DFT results

With DFT-r2SCAN, we obtain for Ta6Mo5Sn (Immm, orthorhombic) a N(EF) including spin-orbit coupling of 0.58 per eV per atom.
Calculations on NaNi4P3 (P4/mmm, tetragonal) with DFT-r2SCAN yield a Ni NQCC (absolute value) of 10.2 MHz and a max. NQR freq. (Ni) of 5.48 MHz.
With r2SCAN + spin-orbit coupling, we obtain for CsCdInAs2 (C2/m, monoclinic) a valence-band spin splitting Δv of 0.00 meV, a valence-band spin-splitting coefficient α of 0.00 eV Å, a magnitude of the conduction-band spin splitting of 0.00 meV and a linear spin-splitting coefficient of the conduction band of 0.00 eV Å.
Calculations on InAs/Al0.875Ga0.125As0.4375Sb0.5625 on InP(001) with HSE06 + spin-orbit coupling yield a band offset CBM(second layer) − CBM(first layer) of 1.13 eV, a band offset VBM(first layer) − VBM(second layer) of 0.0279 eV, a computed Eg(first layer) of 0.319 eV and a computed Eg(second layer) of 1.48 eV.
With DFT-HSE06, we obtain for K4CuP2 (R-3m, rhombohedral) a highest spin magnetic moment among all atomic sites of 0.187 μB.
Calculations on La2YBi3 (P-3m1, trigonal) with r2SCAN+rVV10 yield an absorption cross section per particle volume (C_abs/V) for a small sphere immersed in water, 400 to 700 nm of 11 μm²/μm³ and an absorption cross section per particle volume (C_abs/V) for a small sphere immersed in water, 700 to 1350 nm of 4.5 μm²/μm³.
Calculations on Sc6P2S3O (P-1) with DFT-PBEsol yield an electronic density of states near the Fermi level (within about 0.4 eV) of 0.387 states/eV per atom.
Calculations on electrons in CsAs4F13 (I-4, tetragonal) with HSE06 + spin-orbit coupling yield a thermoelectric power at 600 K and a carrier density of 1e+18 cm⁻³ of -706 uV/K, a thermoelectric power at 600 K and a carrier density of 1e+19 cm⁻³ of -508 uV/K, a thermoelectric power at 600 K and a carrier density of 1e+20 cm⁻³ of -309 uV/K and a thermoelectric power at 600 K and a carrier density of 1e+21 cm⁻³ of -109 uV/K.
With DD-PBE0, we obtain for Mg2SeTe (R3m) a computed Eg^dir of 3.045 eV.
Calculations on YAgTe2 (P-421m, tetragonal) with DFT-r2SCAN yield a calculated density of 6.27 g/cc, a ΔE vs. competing phases of 5 meV/atom and an energy of cohesion of 3.98 eV/atom. As measured, it has a density of 6.45 g/cm³ (tetragonal, AgGdTe2 type, X-ray).
Calculations on Cs8HfMo6O24 (C2/m, monoclinic) with DFT-HSE06 yield a computed direct band gap of 5.59 eV, a computed band gap with SOC of 5.57 eV and a computed minimum direct band gap with spin-orbit coupling of 5.58 eV.
Calculations on La3Rh (Pnma, orthorhombic) with DFT-r2SCAN yield a ⟨q_Bader⟩(La) of 0.66 e and a ⟨q_Bader⟩(Rh) of -1.98 e.